First-principles data

When trigonal CsMgCrCl6 [P312, #149] is calculated with r2SCAN+U+rVV10, the EFG Vzz (Cs) is -9.10 ×10²¹ V/m², the η of the EFG at Cs is 0.00, the magnitude of e²qQ/h at the Cs site is 0.754 MHz, the highest ν_NQR(Cs) is 0.162 MHz, the EFG Vzz (Mg) is 0.20 ×10²¹ V/m² and the η of the EFG at Mg is 0.00. We ran r²SCAN on hexagonal Hf6AlSn2 [P-62m, #189] and found that its CIE L* is 79, its CIELAB red-green coordinate a* is -1, its b* coordinate in CIELAB colour space is 12 and its C* is 12. We ran HSE12 on orthorhombic PbCd4Se5 [Imm2, #44] (-3% axial strain in the [001] direction) and found that its computed Eg is 2.17 eV. When zincblende cadmium(II) sulfide is calculated with r²SCAN, the pressure shift rate of the highest-frequency vibrational mode is 6.9 cm-1/GPa, the mode Grüneisen parameter γ of the highest optical phonon is 1.84, the minimum mode Grüneisen parameter for frequencies at or above 50 cm-1 is 1.84 and the bulk modulus is 61 GPa. Experimentally, CdS (P63mc) has a bulk modulus of 62 GPa. When rhombohedral potassium cyanide (KCN) [R3m, #160] (at 20 GPa) is calculated with BLYP (remark: doubtful), the hole eff. mass (directional harmonic avg.) is 2.598 m_0. We ran r2SCAN+SOC on YZnSn [P63/mmc] (remark: The undoped crystal's own electrons and holes change the coefficient by 10 μV/K or more up to 10²¹ per cm³ at 300 K, up to 10²¹ at 600 K and up to 10²¹ at 900 K, and the second set's often at heavier doping and lower temperature too. Those values, of which some even have their sign reversed, hang on the overlap, and on giving electrons and holes the same relaxation time. r2SCAN can close a real gap. HSE06 gives these bands no gap) and found that its thermopower S (undoped, a direction, 600 K) is -16 μV K⁻¹, its thermopower S (undoped, a direction, 900 K) is -19 μV K⁻¹ and its c-axis Seebeck coefficient αc (undoped, T = 900 K) is -63 μV K⁻¹. We ran r²SCAN on rhombohedral KZn2(BO3)Br2 [R32, #155] and found that its shear modulus is 13.5 GPa, its elastic modulus is 35.9 GPa, its Poisson's ratio ν is 0.33, its crystallographic density Dx is 3.19 g/cm³, its modulus of hydrostatic compression is 29.2 GPa and its elastic anisotropy index Aᵁ is 3.6. We ran r2SCAN+U on ZnMn2GaO6 [P1] and found that its ⟨ωph⟩ is 373 cm-1, its Debye temperature θD from the average phonon frequency is 716 K, its maximum phonon gap is 0 cm-1, its E_ZPE is 69.4 meV/atom and its heat capacity per unit mass at constant volume and 298 K is 0.551 J/g·K. We ran r2SCAN+rVV10 on YAlSe3 [Ama2] and found that its electron effective mass is 0.63 m_0. When amorphous Si35B30C35 (at.%, mass density 2.308 g cm⁻³) is calculated with r²SCAN (remark: a learned potential made the glass), the εs is 14.0. We ran r²SCAN on orthorhombic CaPd5P2 [Immm, #71] and found that its average QTAIM charge of Ca is 1.47 e, its average QTAIM charge of Pd is -0.21 e and its average QTAIM charge of P is -0.22 e. We ran r²SCAN on hexagonal Mo2Ga2C [P6_3/mmc, #194] and found that its number of electrons in occupied 4d states per Mo atom is 5.2, its occupied Mo 4d band center relative to the Fermi level is -3.34 eV, its number of electrons in occupied 4s states per Ga atom is 1.1, its occupied Ga 4s band center relative to the Fermi level is -6.25 eV, its number of electrons in occupied 4p states per Ga atom is 2.0 and its occupied Ga 4p band center relative to the Fermi level is -3.36 eV.